r2SCAN gives Zr3Ti13 (Amm2) a reflectance (450 nm) of 59 %, a reflectance (550 nm) of 61 %, a reflectance (633 nm) of 63 % and a reflectance (650 nm) of 63 %.